First-principles data

1. CaNiCu3Al in Amm2: r²SCAN net magnetic moment 0.00 μB per formula unit
2. Bi2Sb2Te3 in R-3m: r2SCAN+D4 total magnetic moment per formula unit 0.00 μB